At the HSE06 + SOC level, holes in C18H15AgN4O4 in P-1, no. 2 (remark: The holes are so heavy that they may hop rather than move in bands, which the calculation assumes) shows a Seebeck coefficient α for a doping density of 1e+18/cm³ at 300 K of 682 μV K⁻¹, a Seebeck coefficient α for a doping density of 1e+19/cm³ at 300 K of 484 μV K⁻¹, a Seebeck coefficient α for a doping density of 1e+20/cm³ at 300 K of 288 μV K⁻¹ and a Seebeck coefficient α for a doping density of 1e+21/cm³ at 300 K of 98 μV K⁻¹.

At the r2SCAN + SOC level, holes in Ba3P14 in P21/c, no. 14 shows a Seebeck coefficient α for a doping density of 1e+18/cm³ at 300 K of 620 μV K⁻¹, a Seebeck coefficient α for a doping density of 1e+19/cm³ at 300 K of 423 μV K⁻¹, a Seebeck coefficient α for a doping density of 1e+20/cm³ at 300 K of 235 μV K⁻¹ and a Seebeck coefficient α for a doping density of 1e+21/cm³ at 300 K of 77 μV K⁻¹.

According to HSE06 + SOC, holes in Ca2InAlS5 in Cmc21, no. 36 has a Seebeck coefficient α for a doping density of 1e+18/cm³ at 300 K of 644 μV K⁻¹, a Seebeck coefficient α for a doping density of 1e+19/cm³ at 300 K of 446 μV K⁻¹, a Seebeck coefficient α for a doping density of 1e+20/cm³ at 300 K of 253 μV K⁻¹ and a Seebeck coefficient α for a doping density of 1e+21/cm³ at 300 K of 88 μV K⁻¹.

At the HSE06 + SOC level, holes in Bi3InTe6 in R3m, no. 160 shows a Seebeck coefficient α for a doping density of 1e+19/cm³ at 300 K of 119 μV K⁻¹ and a Seebeck coefficient α for a doping density of 1e+20/cm³ at 300 K of 54 μV K⁻¹.

According to r2SCAN + SOC, holes in NH4Ge3O4(BO4) in P-1, no. 2 (remark: The holes are so heavy that they may hop rather than move in bands, which the calculation assumes) has a Seebeck coefficient α for a doping density of 1e+18/cm³ at 300 K of 744 μV K⁻¹, a Seebeck coefficient α for a doping density of 1e+19/cm³ at 300 K of 546 μV K⁻¹, a Seebeck coefficient α for a doping density of 1e+20/cm³ at 300 K of 346 μV K⁻¹ and a Seebeck coefficient α for a doping density of 1e+21/cm³ at 300 K of 140 μV K⁻¹.

According to r2SCAN + SOC, electrons as charge carriers in BiSbTe3 in R3m, no. 160 (remark: The undoped crystal's own electrons and holes change the coefficient by 10 μV/K or more up to 10¹⁹ per cm³ at 300 K, up to 10¹⁹ at 600 K and up to 10²⁰ at 900 K, and the second set's often at heavier doping and lower temperature too. Those values, of which some even have their sign reversed, hang on the gap, and on giving electrons and holes the same relaxation time. r2SCAN usually makes a gap too narrow. HSE06 gives these bands a gap of 0.06 eV) has a Seebeck coefficient α for a doping density of 1e+18/cm³ at 300 K of -21 μV K⁻¹, a Seebeck coefficient α for a doping density of 1e+19/cm³ at 300 K of -166 μV K⁻¹ and a Seebeck coefficient α for a doping density of 1e+20/cm³ at 300 K of -55 μV K⁻¹.

At the r2SCAN + SOC level, electrons in In4As3P in P-43m (remark: The undoped crystal's own electrons and holes change the coefficient by 10 μV/K or more up to 10¹⁸ per cm³ at 900 K, and the second set's often at heavier doping and lower temperature too. Those values hang on the gap, and on giving electrons and holes the same relaxation time. r2SCAN usually makes a gap too narrow. HSE06 gives these bands a gap of 0.57 eV) shows a Seebeck coefficient α for a doping density of 1e+18/cm³ at 300 K of -94 μV K⁻¹ and a Seebeck coefficient α for a doping density of 1e+19/cm³ at 300 K of -35 μV K⁻¹.

According to HSE06 + SOC, electrons in AgGaTe2 in I-42d has a Seebeck coefficient α for a doping density of 1e+18/cm³ at 300 K of -203 μV K⁻¹, a Seebeck coefficient α for a doping density of 1e+19/cm³ at 300 K of -67 μV K⁻¹ and a Seebeck coefficient α for a doping density of 1e+20/cm³ at 300 K of -27 μV K⁻¹.

At the HSE06 + SOC level, electrons as charge carriers in BiGeF5 in P1, no. 1 shows a Seebeck coefficient α for a doping density of 1e+18/cm³ at 300 K of -612 μV K⁻¹, a Seebeck coefficient α for a doping density of 1e+19/cm³ at 300 K of -414 μV K⁻¹, a Seebeck coefficient α for a doping density of 1e+20/cm³ at 300 K of -226 μV K⁻¹ and a Seebeck coefficient α for a doping density of 1e+21/cm³ at 300 K of -71 μV K⁻¹.

At the r2SCAN + SOC level, electrons as charge carriers in Ba3Sn2 in P43212, no. 96 (remark: The undoped crystal's own electrons and holes change the coefficient by 10 μV/K or more up to 10¹⁹ per cm³ at 600 K and up to 10²⁰ at 900 K, and the second set's often at heavier doping and lower temperature too. Those values hang on the gap, and on giving electrons and holes the same relaxation time. r2SCAN usually makes a gap too narrow. HSE06 gives these bands a gap of 0.71 eV) shows a Seebeck coefficient α for a doping density of 1e+18/cm³ at 300 K of -602 μV K⁻¹, a Seebeck coefficient α for a doping density of 1e+19/cm³ at 300 K of -403 μV K⁻¹, a Seebeck coefficient α for a doping density of 1e+20/cm³ at 300 K of -208 μV K⁻¹ and a Seebeck coefficient α for a doping density of 1e+21/cm³ at 300 K of -58 μV K⁻¹.

According to HSE06 + SOC, holes in YAg3Te3 in R-3, no. 148 has a Seebeck coefficient α for a doping density of 1e+18/cm³ at 300 K of 330 μV K⁻¹, a Seebeck coefficient α for a doping density of 1e+19/cm³ at 300 K of 154 μV K⁻¹, a Seebeck coefficient α for a doping density of 1e+20/cm³ at 300 K of 83 μV K⁻¹ and a Seebeck coefficient α for a doping density of 1e+21/cm³ at 300 K of 30 μV K⁻¹.

At the HSE06 + SOC level, holes in CaLa2PtO6 in P21/c (remark: The holes are so heavy that they may hop rather than move in bands, which the calculation assumes) shows a Seebeck coefficient α for a doping density of 1e+18/cm³ at 300 K of 691 μV K⁻¹, a Seebeck coefficient α for a doping density of 1e+19/cm³ at 300 K of 493 μV K⁻¹, a Seebeck coefficient α for a doping density of 1e+20/cm³ at 300 K of 299 μV K⁻¹ and a Seebeck coefficient α for a doping density of 1e+21/cm³ at 300 K of 127 μV K⁻¹.

According to r2SCAN + SOC, electrons as charge carriers in Cu2ZrSeS2 in C2/m, no. 12 (remark: The undoped crystal's own electrons and holes change the coefficient by 10 μV/K or more up to 10¹⁸ per cm³ at 600 K and up to 10¹⁹ at 900 K, and the second set's often at heavier doping and lower temperature too. Those values hang on the gap, and on giving electrons and holes the same relaxation time. r2SCAN usually makes a gap too narrow. HSE06 gives these bands a gap of 1.23 eV) has a Seebeck coefficient α for a doping density of 1e+18/cm³ at 300 K of -499 μV K⁻¹, a Seebeck coefficient α for a doping density of 1e+19/cm³ at 300 K of -304 μV K⁻¹, a Seebeck coefficient α for a doping density of 1e+20/cm³ at 300 K of -135 μV K⁻¹ and a Seebeck coefficient α for a doping density of 1e+21/cm³ at 300 K of -20 μV K⁻¹.

According to r2SCAN + SOC, electrons as charge carriers in potassium calcium chloride in Pm-3m, no. 221 has a Seebeck coefficient α for a doping density of 1e+18/cm³ at 300 K of -395 μV K⁻¹, a Seebeck coefficient α for a doping density of 1e+19/cm³ at 300 K of -205 μV K⁻¹ and a Seebeck coefficient α for a doping density of 1e+20/cm³ at 300 K of -64 μV K⁻¹.

According to HSE06 + SOC, holes in Ti2Ni2AlSb in I-42d, no. 122 has a Seebeck coefficient α for a doping density of 1e+18/cm³ at 300 K of 731 μV K⁻¹, a Seebeck coefficient α for a doping density of 1e+19/cm³ at 300 K of 533 μV K⁻¹, a Seebeck coefficient α for a doping density of 1e+20/cm³ at 300 K of 336 μV K⁻¹ and a Seebeck coefficient α for a doping density of 1e+21/cm³ at 300 K of 150 μV K⁻¹.

According to r2SCAN + SOC, holes in CaAl2C2 in P-3m1, no. 164 (remark: The undoped crystal's own electrons and holes change the coefficient by 10 μV/K or more up to 10¹⁸ per cm³ at 900 K, and the second set's often at heavier doping and lower temperature too. Those values hang on the gap, and on giving electrons and holes the same relaxation time. r2SCAN usually makes a gap too narrow. HSE06 gives these bands a gap of 1.59 eV) has a Seebeck coefficient α for a doping density of 1e+18/cm³ at 300 K of 568 μV K⁻¹, a Seebeck coefficient α for a doping density of 1e+19/cm³ at 300 K of 372 μV K⁻¹, a Seebeck coefficient α for a doping density of 1e+20/cm³ at 300 K of 192 μV K⁻¹ and a Seebeck coefficient α for a doping density of 1e+21/cm³ at 300 K of 78 μV K⁻¹.

At the HSE06 + SOC level, holes in CaBe2P2 in P-3m1, no. 164 shows a Seebeck coefficient α for a doping density of 1e+18/cm³ at 300 K of 425 μV K⁻¹, a Seebeck coefficient α for a doping density of 1e+19/cm³ at 300 K of 240 μV K⁻¹, a Seebeck coefficient α for a doping density of 1e+20/cm³ at 300 K of 91 μV K⁻¹ and a Seebeck coefficient α for a doping density of 1e+21/cm³ at 300 K of 27 μV K⁻¹.

According to HSE06 + SOC, electrons as charge carriers in sulfur trioxide in P21/c, no. 14 has a Seebeck coefficient α for a doping density of 1e+18/cm³ at 300 K of -458 μV K⁻¹, a Seebeck coefficient α for a doping density of 1e+19/cm³ at 300 K of -264 μV K⁻¹ and a Seebeck coefficient α for a doping density of 1e+20/cm³ at 300 K of -100 μV K⁻¹.

According to r2SCAN + SOC, holes in ytterbium hexaboride in Pm-3m, no. 221 (remark: The undoped crystal's own electrons and holes change the coefficient by 10 μV/K or more up to 10²¹ per cm³ at 300 K, up to 10²¹ at 600 K and up to 10²¹ at 900 K, and the second set's often at heavier doping and lower temperature too. Those values, of which some even have their sign reversed, hang on the gap, and on giving electrons and holes the same relaxation time. r2SCAN usually makes a gap too narrow; The holes are so heavy that they may hop rather than move in bands, which the calculation assumes) has a Seebeck coefficient α for a doping density of 1e+18/cm³ at 300 K of -121 μV K⁻¹, a Seebeck coefficient α for a doping density of 1e+19/cm³ at 300 K of -121 μV K⁻¹, a Seebeck coefficient α for a doping density of 1e+20/cm³ at 300 K of -123 μV K⁻¹ and a Seebeck coefficient α for a doping density of 1e+21/cm³ at 300 K of -132 μV K⁻¹.

According to HSE06 + SOC, holes in SrPo in Fm-3m has a Seebeck coefficient α for a doping density of 1e+18/cm³ at 300 K of 410 μV K⁻¹, a Seebeck coefficient α for a doping density of 1e+19/cm³ at 300 K of 219 μV K⁻¹ and a Seebeck coefficient α for a doping density of 1e+20/cm³ at 300 K of 72 μV K⁻¹.

At the r2SCAN + SOC level, holes in Cu2CdSnTeSe3 in Cm (remark: The undoped crystal's own electrons and holes change the coefficient by 10 μV/K or more up to 10¹⁹ per cm³ at 300 K, up to 10²⁰ at 600 K and up to 10²⁰ at 900 K, and the second set's often at heavier doping and lower temperature too. Those values, of which some even have their sign reversed, hang on the gap, and on giving electrons and holes the same relaxation time. r2SCAN usually makes a gap too narrow. HSE06 gives these bands a gap of 0.53 eV) shows a Seebeck coefficient α for a doping density of 1e+18/cm³ at 300 K of -36 μV K⁻¹, a Seebeck coefficient α for a doping density of 1e+19/cm³ at 300 K of 184 μV K⁻¹, a Seebeck coefficient α for a doping density of 1e+20/cm³ at 300 K of 126 μV K⁻¹ and a Seebeck coefficient α for a doping density of 1e+21/cm³ at 300 K of 57 μV K⁻¹.

According to HSE06 + SOC, holes in ScZrTaO6 in P42nm, no. 102 has a Seebeck coefficient α for a doping density of 1e+18/cm³ at 300 K of 575 μV K⁻¹, a Seebeck coefficient α for a doping density of 1e+19/cm³ at 300 K of 378 μV K⁻¹, a Seebeck coefficient α for a doping density of 1e+20/cm³ at 300 K of 189 μV K⁻¹ and a Seebeck coefficient α for a doping density of 1e+21/cm³ at 300 K of 53 μV K⁻¹.

At the r2SCAN + SOC level, electrons in Bi2O2(SO3) in P1 shows a Seebeck coefficient α for a doping density of 1e+18/cm³ at 300 K of -469 μV K⁻¹, a Seebeck coefficient α for a doping density of 1e+19/cm³ at 300 K of -275 μV K⁻¹, a Seebeck coefficient α for a doping density of 1e+20/cm³ at 300 K of -112 μV K⁻¹ and a Seebeck coefficient α for a doping density of 1e+21/cm³ at 300 K of -38 μV K⁻¹.

According to HSE06 + SOC, electrons as charge carriers in Ba3Bi2O6 in P-1, no. 2 has a Seebeck coefficient α for a doping density of 1e+18/cm³ at 300 K of -660 μV K⁻¹, a Seebeck coefficient α for a doping density of 1e+19/cm³ at 300 K of -462 μV K⁻¹, a Seebeck coefficient α for a doping density of 1e+20/cm³ at 300 K of -264 μV K⁻¹ and a Seebeck coefficient α for a doping density of 1e+21/cm³ at 300 K of -56 μV K⁻¹.

At the HSE06 + SOC level, holes in ordered SrSe0.25S0.75 in P4/mmm, no. 123 shows a Seebeck coefficient α for a doping density of 1e+18/cm³ at 300 K of 470 μV K⁻¹, a Seebeck coefficient α for a doping density of 1e+19/cm³ at 300 K of 277 μV K⁻¹, a Seebeck coefficient α for a doping density of 1e+20/cm³ at 300 K of 114 μV K⁻¹ and a Seebeck coefficient α for a doping density of 1e+21/cm³ at 300 K of 38 μV K⁻¹.

At the r2SCAN + SOC level, electrons in SrGa2O(BO3)2 in R32 shows a Seebeck coefficient α for a doping density of 1e+18/cm³ at 300 K of -417 μV K⁻¹, a Seebeck coefficient α for a doping density of 1e+19/cm³ at 300 K of -225 μV K⁻¹ and a Seebeck coefficient α for a doping density of 1e+20/cm³ at 300 K of -75 μV K⁻¹.

According to HSE06 + SOC, holes in NaSr3Be3(BO3)3F4 in R3m, no. 160 has a Seebeck coefficient α for a doping density of 1e+18/cm³ at 300 K of 629 μV K⁻¹, a Seebeck coefficient α for a doping density of 1e+19/cm³ at 300 K of 432 μV K⁻¹, a Seebeck coefficient α for a doping density of 1e+20/cm³ at 300 K of 242 μV K⁻¹ and a Seebeck coefficient α for a doping density of 1e+21/cm³ at 300 K of 81 μV K⁻¹.

According to HSE06 + SOC, holes in rubidium peroxide in Immm, no. 71 has a Seebeck coefficient α for a doping density of 1e+18/cm³ at 300 K of 622 μV K⁻¹, a Seebeck coefficient α for a doping density of 1e+19/cm³ at 300 K of 424 μV K⁻¹, a Seebeck coefficient α for a doping density of 1e+20/cm³ at 300 K of 232 μV K⁻¹ and a Seebeck coefficient α for a doping density of 1e+21/cm³ at 300 K of 82 μV K⁻¹.

At the HSE06 + SOC level, holes in fibrous red phosphorus (P) shows a Seebeck coefficient α for a doping density of 1e+18/cm³ at 300 K of 549 μV K⁻¹, a Seebeck coefficient α for a doping density of 1e+19/cm³ at 300 K of 354 μV K⁻¹, a Seebeck coefficient α for a doping density of 1e+20/cm³ at 300 K of 181 μV K⁻¹ and a Seebeck coefficient α for a doping density of 1e+21/cm³ at 300 K of 53 μV K⁻¹.

According to r2SCAN + SOC, electrons as charge carriers in double perovskite Ba2MgUO6 (remark: The undoped crystal's own electrons and holes change the coefficient by 10 μV/K or more up to 10¹⁸ per cm³ at 900 K, and the second set's often at heavier doping and lower temperature too. Those values hang on the gap, and on giving electrons and holes the same relaxation time. r2SCAN usually makes a gap too narrow. HSE06 gives these bands a gap of 3.63 eV; The electrons are so heavy that they may hop rather than move in bands, which the calculation assumes) has a Seebeck coefficient α for a doping density of 1e+18/cm³ at 300 K of -819 μV K⁻¹, a Seebeck coefficient α for a doping density of 1e+19/cm³ at 300 K of -620 μV K⁻¹ and a Seebeck coefficient α for a doping density of 1e+20/cm³ at 300 K of -421 μV K⁻¹.

At the r2SCAN + SOC level, holes in Sr2MgMoO6 in I4/m shows a Seebeck coefficient α for a doping density of 1e+18/cm³ at 300 K of 744 μV K⁻¹, a Seebeck coefficient α for a doping density of 1e+19/cm³ at 300 K of 545 μV K⁻¹, a Seebeck coefficient α for a doping density of 1e+20/cm³ at 300 K of 347 μV K⁻¹ and a Seebeck coefficient α for a doping density of 1e+21/cm³ at 300 K of 156 μV K⁻¹.

According to HSE06 + SOC, electrons as charge carriers in AlTaS4 in P2/m, no. 10 has a Seebeck coefficient α for a doping density of 1e+18/cm³ at 300 K of -478 μV K⁻¹, a Seebeck coefficient α for a doping density of 1e+19/cm³ at 300 K of -290 μV K⁻¹, a Seebeck coefficient α for a doping density of 1e+20/cm³ at 300 K of -124 μV K⁻¹ and a Seebeck coefficient α for a doping density of 1e+21/cm³ at 300 K of -27 μV K⁻¹.